Simulation summary

orthorhombic In9Au4Sr11 (space group Cmmm, no. 65) by DFT-r2SCAN => plasma frequency ω_p 3.11 eV, root-mean-square Fermi velocity 5.35 ×10⁵ m/s, bulk resistivity × electron mean free path 30.2 ×10⁻¹⁶ Ω m², ω_p,min 1.71 eV, maximum Drude plasma frequency 4.57 eV, ρ_0λ along the best axis 15.6 ×10⁻¹⁶ Ω m²
orthorhombic La3B2N4 (space group Immm, no. 71) by DFT-r2SCAN => largest phonon frequency in the Brillouin zone 1067 cm^-1, first moment of the normalized phonon density of states 403 cm^-1, first-moment Debye temperature 774 K, widest gap in the phonon density of states 143 cm^-1, ZPVE 75.0 meV/atom, specific isochoric heat capacity c_v at T = 298 K 0.329 J g⁻¹ K⁻¹
Dy3Se2 (space group R-3m) by r2SCAN+rVV10, for the best-conducting or the mean polarisation (remark: above a zero of ε1 at 0.74 eV that is too damped to count) => energy ħω_pl of the lowest plasma resonance (highest-conductivity or mean polarisation) 13.68 eV
Ag2HgSI2 (space group Cmc21), (100) surface by r2SCAN+rVV10 => surface energy σ 0.23 J/m²